Calculated properties

| crystal | space group | functional | result |
|---|---|---|---|
| Sc4IrZn3 | P4/mmm | HSE06 | unit cell volume (8 atoms) 145.0 Å³ |
| Mg3ZnZr4Rh4 | I4mm | r2SCAN+rVV10 | unit cell volume (24 atoms) 416.8 Å³; volume per atom 17.37 Å³ |
| hexagonal Ti₂Se | P6₃/mmc, no. 194 | CHGNet 0.3.0 (machine-learned potential) | unit cell volume (Z = 2) 105.0 Å³ |
| tetragonal TiMnRu₂ | P4/mmm, no. 123 | MACE-MPA-0 (machine-learned potential) | unit cell volume 56.16 Å³; number of formula units Z 1; volume per atom 14.04 Å³ |